First-principles data

We ran r²SCAN on YAu₂(SO₄)₄ (C2/m) and found that its n(O 2p) per atom summed over filled states is 4.8 and its O 2p-band center vs. VBM (occupied states) is -4.68 eV.

We ran r²SCAN on Ta₃Al₂N (P4₁32) and found that its n(Ta 5d) per atom summed over filled states is 3.9, its normalized first moment of the occupied Ta 5d projected density of states about EF is -3.05 eV, its n(Al 3p) per atom summed over filled states is 2.3, its normalized first moment of the occupied Al 3p projected density of states about EF is -3.97 eV, its n(N 2p) per atom summed over filled states is 4.1 and its normalized first moment of the occupied N 2p projected density of states about EF is -6.25 eV.

When Ca2RhIr3Ga4 (P-4m2) is calculated with r²SCAN, the n(Ga 4p) per atom summed over filled states is 2.2 and the normalized first moment of the occupied Ga 4p projected density of states about EF is -3.35 eV.

When Pd₈In₂Se (P4/mmm) is calculated with r²SCAN, the n(Pd 4d) per atom summed over filled states is 9.3, the normalized first moment of the occupied Pd 4d projected density of states about EF is -2.76 eV, the n(In 5s) per atom summed over filled states is 1.1, the normalized first moment of the occupied In 5s projected density of states about EF is -6.03 eV, the n(In 5p) per atom summed over filled states is 1.9 and the normalized first moment of the occupied In 5p projected density of states about EF is -3.74 eV.

We ran r²SCAN on Rb3SrPb2F9 (P-3m1) and found that its n(F 2p) per atom summed over filled states is 5.7 and its F 2p-band center vs. VBM (occupied states) is -3.25 eV.

We ran r²SCAN on Ca₄InGa₂ (R3̄m) and found that its n(Ga 4p) per atom summed over filled states is 3.2 and its normalized first moment of the occupied Ga 4p projected density of states about EF is -1.11 eV.

We ran r²SCAN on Ca₂Pd₃AuSn₄ (P4̄m2) and found that its n(Pd 4d) per atom summed over filled states is 9.4, its normalized first moment of the occupied Pd 4d projected density of states about EF is -3.37 eV, its n(Au 5d) per atom summed over filled states is 9.6, its normalized first moment of the occupied Au 5d projected density of states about EF is -5.14 eV, its n(Sn 5s) per atom summed over filled states is 1.5 and its normalized first moment of the occupied Sn 5s projected density of states about EF is -7.63 eV.

When NbV₂Sn (Ama2) is calculated with r²SCAN, the n(Nb 4d) per atom summed over filled states is 4.5, the normalized first moment of the occupied Nb 4d projected density of states about EF is -1.93 eV, the n(V 3d) per atom summed over filled states is 3.9, the normalized first moment of the occupied V 3d projected density of states about EF is -1.46 eV, the n(Sn 5s) per atom summed over filled states is 1.3 and the normalized first moment of the occupied Sn 5s projected density of states about EF is -8.50 eV.

We ran r2SCAN+U+rVV10 on Bi₂CoO₃(SO₄) (Pbcm) and found that its n(Bi 6s) per atom summed over filled states is 1.8, its Bi 6s-band center vs. VBM (occupied states) is -8.38 eV, its n(Bi 6p) per atom summed over filled states is 1.3, its Bi 6p-band center vs. VBM (occupied states) is -3.76 eV, its n(Co 3d) per atom summed over filled states is 7.2 and its Co 3d-band center vs. VBM (occupied states) is -2.45 eV.

We ran r2SCAN+rVV10 on C₁₈H₃₆B₂₀Cu₂ (P1̄) and found that its n(Cu 3d) per atom summed over filled states is 9.7, its Cu 3d-band center vs. VBM (occupied states) is -0.95 eV, its n(B 2p) per atom summed over filled states is 2.3, its B 2p-band center vs. VBM (occupied states) is -4.64 eV, its n(C 2p) per atom summed over filled states is 3.1 and its C 2p-band center vs. VBM (occupied states) is -5.67 eV.

We ran r²SCAN on Co2VGa (Fm-3m) and found that its n(Ga 4p) per atom summed over filled states is 2.8 and its normalized first moment of the occupied Ga 4p projected density of states about EF is -3.86 eV.

When SrPd₂Zn₄ (P4₂/mnm) is calculated with r²SCAN, the n(Pd 4d) per atom summed over filled states is 9.6, the normalized first moment of the occupied Pd 4d projected density of states about EF is -3.19 eV, the n(Zn 3d) per atom summed over filled states is 10 and the normalized first moment of the occupied Zn 3d projected density of states about EF is -7.43 eV.